Ca2RhSi2 [C2/m]; r2SCAN; elastic constant (C44): 58.2 GPa; elastic constant (C55): 45.1 GPa; elastic constant (C66): 54.9 GPa; elastic constant (C15): -18.0 GPa; elastic constant (C25): 6.1 GPa; elastic constant (C35): -6.0 GPa
PtS2 [P21/c]; r2SCAN+rVV10; elastic constant (C11): 36.1 GPa; elastic constant (C12): 18.9 GPa; elastic constant (C13): 34.5 GPa; elastic constant (C22): 220 GPa; elastic constant (C23): 25.7 GPa; elastic constant (C33): 266 GPa
rhombohedral La<sub>2</sub>Mg<sub>16</sub>Sn [R3m]; r2SCAN; elastic constant (C11): 83.9 GPa; elastic constant (C12): 21.0 GPa; elastic constant (C13): 15.7 GPa; elastic constant (C33): 95.2 GPa; elastic constant (C44): 32.3 GPa; elastic constant (C14): -1.0 GPa
orthorhombic SrY<sub>2</sub>Se<sub>4</sub> [Pnma]; r2SCAN+rVV10; elastic constant (C44): 36.3 GPa; elastic constant (C55): 22.0 GPa; elastic constant (C66): 27.0 GPa
monoclinic Cu<sub>2</sub>ZrSn<sub>2</sub>S<sub>5</sub> [C2/m]; r2SCAN; elastic constant (C44): 30.6 GPa; elastic constant (C55): 17.1 GPa; elastic constant (C66): 33.3 GPa; elastic constant (C15): 5.0 GPa; elastic constant (C25): 3.3 GPa; elastic constant (C35): 3.0 GPa
monoclinic BiRuTe [P2<sub>1</sub>/c]; r2SCAN; elastic constant (C11): 196 GPa; elastic constant (C12): 61.1 GPa; elastic constant (C13): 58.8 GPa; elastic constant (C22): 233 GPa; elastic constant (C23): 51.2 GPa; elastic constant (C33): 196 GPa
BiMnTeO6 [P21/c]; r2SCAN+U; elastic constant (C46): -18.6 GPa
orthorhombic CaLaNiZn [Amm2]; r2SCAN; elastic constant (C44): 21.0 GPa; elastic constant (C55): 21.3 GPa; elastic constant (C66): 23.1 GPa
monoclinic ScHfTa<sub>2</sub>C<sub>4</sub> [P2/m]; r2SCAN; elastic constant (C46): 14.6 GPa
CAs2O5 [P1]; r2SCAN+rVV10; elastic constant (C11): 41.9 GPa; elastic constant (C12): 27.1 GPa; elastic constant (C13): 25.0 GPa; elastic constant (C22): 83.6 GPa; elastic constant (C23): 22.7 GPa; elastic constant (C33): 62.2 GPa
ZrTe2 [R-3m]; r2SCAN+rVV10; elastic constant (C11): 70.7 GPa; elastic constant (C12): 15.1 GPa; elastic constant (C13): 8.9 GPa; elastic constant (C33): 34.6 GPa; elastic constant (C44): 4.5 GPa; elastic constant (C14): -0.7 GPa
orthorhombic Sr<sub>2</sub>RhPtIn<sub>4</sub> [Amm2]; r2SCAN; elastic constant (C44): 27.3 GPa; elastic constant (C55): 29.1 GPa; elastic constant (C66): 53.8 GPa
C6H7BrO4 [P-1]; r2SCAN+rVV10; elastic constant (C44): 8.3 GPa; elastic constant (C55): 8.6 GPa; elastic constant (C66): 7.7 GPa; elastic constant (C14): -1.8 GPa; elastic constant (C15): -1.7 GPa; elastic constant (C16): -1.1 GPa
cubic Rh<sub>3</sub>VS<sub>4</sub> [P-43m]; r2SCAN; elastic constant (C11): 109 GPa; elastic constant (C12): 29.2 GPa; elastic constant (C44): 0.4 GPa
monoclinic ScRhZn<sub>11</sub> [C2/m]; r2SCAN; elastic constant (C44): 74.9 GPa; elastic constant (C55): 51.7 GPa; elastic constant (C66): 46.5 GPa; elastic constant (C15): -2.6 GPa; elastic constant (C25): -2.0 GPa; elastic constant (C35): 9.2 GPa
monoclinic MnCr<sub>2</sub>Se<sub>4</sub> [C2/m]; r2SCAN; elastic constant (C46): -1.4 GPa